DFT results

compound	symmetry	theory	VB1–VB2 splitting [eV]
C₉H₁₀	P2₁/c, no. 14	r²SCAN+rVV10	0.00
CaH2Br2	P-1	r2SCAN meta-GGA	0.01
CuNb3O8	P21/c	r2SCAN meta-GGA	0.00
Y₂SnSe₄ (yttrium tin selenide)	Cmcm, no. 63	r²SCAN+rVV10	0.09
CsTl(SO₄)₂	P3̄, no. 147	r2SCAN meta-GGA	0.00
BaSnS₂ (barium tin sulfide)	Pnma, no. 62	r²SCAN+rVV10	0.09
PdSCl₂	P1̄, no. 2	r²SCAN+rVV10	0.06
LuSc(BO₃)₂	R3̄, no. 148	r2SCAN meta-GGA	0.28
ordered W₀.₅Mo₀.₅S₂	P6̄m2, no. 187	r²SCAN+rVV10	0.59
Rb2Au2TeSe	Amm2	r²SCAN+rVV10	1.20
K₂P₂O₅F₂	C2/c, no. 15	r2SCAN meta-GGA	0.00
Pr₅C₂Cl₉	P1̄, no. 2	r2SCAN meta-GGA	0.00
MgGeSb₂	I4̄2d, no. 122	r²SCAN+rVV10	0.13
Cu₂B₂SeS₃	C2, no. 5	r2SCAN meta-GGA	0.22
SnP₄O₁₂	C2/c, no. 15	r2SCAN meta-GGA	0.00
K2LiAlH6	R-3m	r2SCAN meta-GGA	0.89